Simulation summary

Formula & Symmetry & Case & Theory & Result \\
\hline
Ni$_{2}$Au & P$\bar{3}$m1 & using the Rh$_{2}$Au cell parameters & rSCAN & near-Fermi-level density of states (DOS, window half-width ≈ 0.2 eV) 1.174 states/eV per atom; average v$_{F}$ 2.887 10⁵ m/s; degree of spin polarisation around E$_{F}$ -75.01 %; largest local spin magnetic moment μ$_{spin}$ 0.829 μ_B \\
GdPd2In & Fm-3m & -1% biaxial strain in the (001) plane & optB88-vdW+U & near-Fermi-level density of states (DOS, window half-width ≈ 0.2 eV) 0.570 states/eV per atom; average v$_{F}$ 6.302 10⁵ m/s; degree of spin polarisation around E$_{F}$ 3.32 %; largest local spin magnetic moment μ$_{spin}$ 6.913 μ_B; energy difference ΔE with respect to the unstrained lattice 1.244 meV/atom; mean in-plane stress σ$_{∥}$ (positive = tensile) -0.958 GPa \\
LaNi$_{2}$GeSb & P4/nmm & - & PBEsol+SOC & near-Fermi-level density of states (DOS, window half-width ≈ 0.2 eV) 0.504 states/eV per atom \\
Mg$_{2}$Y$_{3}$In & P$\bar{3}$m1 & - & r2SCAN meta-GGA & near-Fermi-level density of states (DOS, window half-width ≈ 0.2 eV) 0.792 states/eV per atom; modulus of rigidity (Hill average) 32.27 GPa; E$_{VRH}$ 80.07 GPa; C11 111.3 GPa; C12 29.32 GPa; C13 15.25 GPa \\